Computed values

crystal; space group; system; functional; remark; result
Ti₂Pt₃Zn; #12; (100) surface, t_film = 8.2 Å; MACE-MPA-0 (machine-learned potential); -; surface energy γ 1.65 J/m^2
sinoite (Si₂N₂O); -; oxygen-nitrogen pair (ON–NO); DFT-HSE06; some electrons of O_N(-3) may be the host's own; pairing energy (energy released on pairing) for n-type limit, E_F = E_c -0.70 eV
PtInGaSe5; P-1; no spin; r²SCAN+rVV10; -; atomic volume 23.3 Å^3/atom
GdCrSeO₆; #163; -; r²SCAN+U; -; "energy above the ground-state hull 42 meV per atom; ρ 6.04 g/cm^3"
Na₃Ba₃As₂Bi; #189; -; MACE-MPA-0+D3(BJ) (machine-learned potential); -; minimum optical phonon frequency ω_min at the Γ point (imaginary modes negative) 60.78 cm-1
Rh₃Al₄; #166; -; DFT-r2SCAN; -; "imaginary part of the interband dielectric function at 0.5 eV 45; imaginary part of the interband dielectric function at 0.75 eV 39; imaginary part of the interband dielectric function at 1 eV 24; imaginary part of the interband dielectric function at 1.25 eV 14; imaginary part of the interband dielectric function at 1.5 eV 12; imaginary part of the interband dielectric function at 2 eV 17"
LaMnTiSi₂; #119; -; DFT (LDA); -; "stiffness matrix element C13 87.60 GPa; stiffness matrix element C33 198.3 GPa; stiffness matrix element C44 79.47 GPa; maximum atom-resolved spin moment 1.575 Bohr magnetons; MAE (positive for easy axis) 0.012 meV per atom; magnetocrystalline anisotropy energy density (positive for an easy axis) 0.110 MJ/m³"
SrNiSb; #12; -; r²SCAN+rVV10; -; "L* value 69; redness (a*) 1; CIELAB b* 7; C* value in CIELAB color space 7"